Within LDA, Al2AsSb [P-4m2] (+1.5% biaxial strain in the (001) plane, other dimensions held) is found to have a direction-averaged hole mass m$_{h}$ (harmonic mean) of 0.161 m_0.